PBEsol+DMFT predicts that VPtGe [P21/m] has an electronic heat capacity coefficient γ of 4.731 mJ/(mol K²).

PBEsol+DMFT gives NbW [P2_1/m] an electronic heat capacity coefficient γ of 3.106 mJ/(mol K²).

PBEsol+DMFT predicts that Ti2HfO [Cmmm] has an electronic heat capacity coefficient γ of 5.412 mJ/(mol K²).

PBEsol+DMFT predicts that Cu2NiPt [Pmm2] has an electronic heat capacity coefficient γ of 17.256 mJ/(mol K²).

PBEsol+DMFT predicts that 1T-PdSe2 [P-3m1] has an electronic heat capacity coefficient γ of 2.970 mJ/(mol K²).

PBEsol+DMFT predicts that Ir4Fe3 [I4/mmm] has an electronic heat capacity coefficient γ of 54.509 mJ/(mol K²).

PBEsol+DMFT gives Co3Al4 [R-3m] an electronic heat capacity coefficient γ of 18.690 mJ/(mol K²).

PBEsol+DMFT gives Ni3IrY2 [R-3m] an electronic heat capacity coefficient γ of 21.462 mJ/(mol K²).

PBEsol+DMFT predicts that Ni2PdP [Cmcm] has an electronic heat capacity coefficient γ of 5.120 mJ/(mol K²).

PBEsol+DMFT predicts that a CuAl2-type FeGe2(100) slab (film 5.8 angstroms in thickness) has an electronic heat capacity coefficient γ of 30.12 mJ/(mol K²).

PBEsol+DMFT gives Ag2Cu3Rh [Amm2] an electronic heat capacity coefficient γ of 5.256 mJ/(mol K²).

PBEsol+DMFT gives RuCoAs [F-43m] an electronic heat capacity coefficient γ of 16.248 mJ/(mol K²).